DFT results

r²SCAN gives VAu₆Zn [P4/mmm] a ΔE_hull of 75 meV/atom, a cohesive energy (E_coh) of 3.40 eV atom⁻¹, a DOS at the Fermi level of 0.35 per eV per atom, a bare electronic specific heat coefficient γ of 6.64 mJ/(mol K²), a density of 15.94 g cm⁻³ and a spin-orbit-corrected formation energy per atom of -0.077 eV atom⁻¹. r²SCAN predicts that MnFeNiSi [F-43m] has a ΔE_hull of 44 meV/atom, a cohesive energy (E_coh) of 4.66 eV atom⁻¹, a DOS at the Fermi level of 0.30 per eV per atom, a bare electronic specific heat coefficient γ of 2.84 mJ/(mol K²) and a density of 7.36 g cm⁻³. PBEsol+DMFT gives FeMn₄ [I4/m] a coefficient of the T-linear term in the electronic heat capacity of 36.940 mJ/(mol K²). PBEsol+DMFT predicts that MnAl2 [P4/mmm] has a coefficient of the T-linear term in the electronic heat capacity of 21.861 mJ/(mol K²). PBEsol+DMFT predicts that CoInCu₄ [Pm] has a coefficient of the T-linear term in the electronic heat capacity of 23.448 mJ/(mol K²). r²SCAN predicts that ZrTi₂PdN [P4/mmm] has a ΔE_hull of 75 meV/atom, a cohesive energy (E_coh) of 5.86 eV atom⁻¹, a DOS at the Fermi level of 0.60 per eV per atom, a bare electronic specific heat coefficient γ of 7.05 mJ/(mol K²) and a density of 6.84 g cm⁻³. r²SCAN gives ZrPd₁₂Sn₃ [P4/mmm] a ΔE_hull of 0.0 meV/atom, a cohesive energy (E_coh) of 4.63 eV atom⁻¹, a DOS at the Fermi level of 0.24 per eV per atom, a bare electronic specific heat coefficient γ of 9.1 mJ/(mol K²), a density of 11.18 g cm⁻³ and a spin-orbit-corrected formation energy per atom of -0.587 eV atom⁻¹. r2SCAN+rVV10 predicts that (HfO₂)₀.₆₃₆(ZrO₂)₀.₂₂₇(La₂O₃)₀.₁₀₈(Y₂O₃)₀.₀₂₈ glass (remark: a learned potential made the glass) has a S_vib at T = 300 K of 2.56 k_B per atom and a zero-point energy of 63.8 meV/atom. r²SCAN gives stoichiometric Au₂Bi a relative volume of formation of -10.15 %, a formation enthalpy of 5.16 kJ/mol, a ΔE vs. competing phases of 5.16 kJ/mol, a modulus of elasticity in tension of 64.000 GPa, a B of 110.7 GPa and a shear modulus (μ) of 22.8 GPa. r²SCAN predicts that Sc4N2Se3 [C2/m] has a S_vib(50 K) of 18.0 J/(mol K), a S_vib(100 K) of 67.5 J/(mol K), a S_vib(200 K) of 162.0 J/(mol K), a S_vib(298 K) of 234.0 J/(mol K), a S_vib(600 K) of 377.1 J/(mol K) and a S_vib(1000 K) of 488.7 J/(mol K). r²SCAN predicts that Ba₂OsH₆ [Fm3̄m] has a S_vib(50 K) of 25.2 J/(mol K), a S_vib(100 K) of 63.0 J/(mol K), a S_vib(200 K) of 115.2 J/(mol K), a S_vib(298 K) of 155.7 J/(mol K), a S_vib(600 K) of 254.7 J/(mol K) and a S_vib(1000 K) of 348.3 J/(mol K). r²SCAN gives Sc₆Pd₅Si [Cmmm] a ΔE_hull of 38 meV/atom, a cohesive energy (E_coh) of 4.98 eV atom⁻¹, a DOS at the Fermi level of 0.60 per eV per atom, a bare electronic specific heat coefficient γ of 17.0 mJ/(mol K²) and a density of 6.42 g cm⁻³.